{"formula": "LaHSe2", "sg": "P21/m, no. 11", "xc": "DFT-PBEsol", "CBM effective mass [m0]": 1.12}
{"formula": "ScHfN2", "sg": "R-3m, no. 166", "xc": "rMS-RPBEl", "remark": "doubtful: it includes the strain energy of another functional's geometry", "ΔE_f [eV per atom]": -1.78}
{"formula": "LiTl4Br3I2", "sg": "C2/m", "xc": "DFT-PBEsol", "mean atomic volume [Å^3/atom]": 34.7}
{"formula": "Ba2HfZrO6", "sg": "Fm-3m, no. 225", "case": "absolute temperature 600 K", "xc": "DFT-r2SCAN", "lattice component of thermal conductivity (κ_l) [W/mK]": 2.6, "κ_L (isotopically pure) [W/mK]": 2.6, "κ_L at 100 nm grain size [W/mK]": 2.4, "lattice thermal diffusivity α_L [mm²/s]": 0.97, "isochoric heat capacity Cv [MJ/(m³ K)]": 2.67, "anharmonic linewidth/frequency (heat-capacity-weighted, %)": 6.9}
{"formula": "Ca2YMgO", "sg": "P4/mmm, no. 123", "xc": "DFT-r2SCAN", "density of states at the Fermi energy [per eV per atom]": 0.39}
{"formula": "AgCr4SnSe8", "sg": "F-43m, no. 216", "case": "absolute temperature 600 K", "xc": "DFT-r2SCAN", "median free path ℓ of the phonons that carry heat [nm]": 28, "median group velocity of heat-carrying phonons [km s⁻¹]": 1.8, "median relaxation time of heat-carrying phonons [ps]": 11}
{"formula": "CsRbAuCl", "sg": "F-43m", "xc": "DFT-r2SCAN", "wavenumber of the lowest-lying optical phonon at the Brillouin zone centre (negative if imaginary) [1/cm]": 58.98}
{"formula": "ordered Fe7Ga0.5Al0.5", "sg": "Cmmm, no. 65", "xc": "DFT-r2SCAN", "⟨q_Bader⟩(Fe) [e]": -0.09, "⟨q_Bader⟩(Ga) [e]": -0.15, "⟨q_Bader⟩(Al) [e]": 1.37}
{"formula": "AgMg2GaSe4", "sg": "I-42m, no. 121", "case": "absolute temperature 300 K", "xc": "r2SCAN+rVV10", "lattice component of thermal conductivity (κ_l) [W/mK]": 2.4, "κ_L (isotopically pure) [W/mK]": 2.5, "κ_L at 100 nm grain size [W/mK]": 1.4, "lattice thermal diffusivity α_L [mm²/s]": 1.6, "isochoric heat capacity Cv [MJ/(m³ K)]": 1.53, "anharmonic linewidth/frequency (heat-capacity-weighted, %)": 2.0}
{"formula": "SrCaMg2Si2", "sg": "P-3m1, no. 164", "xc": "DFT-r2SCAN", "modulus of rigidity [GPa]": 34.2, "Young's modulus E [GPa]": 81.8, "Poisson ratio (ν)": 0.20, "density ρ [g/cc]": 2.63, "inverse volume compressibility [GPa]": 41.0, "universal anisotropic index": 0.90}
{"formula": "BaPtAuSb2", "sg": "P21/m", "xc": "r2SCAN+rVV10", "Ba 5p orbital occupancy per atom": 6.0, "occupied Ba 5p band centre relative to E_F [eV]": -13.67, "Pt 5d orbital occupancy per atom": 9.2, "occupied Pt 5d band centre relative to E_F [eV]": -3.25, "Au 5d orbital occupancy per atom": 9.7, "occupied Au 5d band centre relative to E_F [eV]": -5.08}
{"formula": "LaMgCu2Zn", "sg": "I-4m2", "xc": "DFT-r2SCAN", "average QTAIM atomic volume of La [Å³]": 23.1, "average QTAIM atomic volume of Mg [Å³]": 7.0, "average QTAIM atomic volume of Cu [Å³]": 22.4, "average QTAIM atomic volume of Zn [Å³]": 21.8}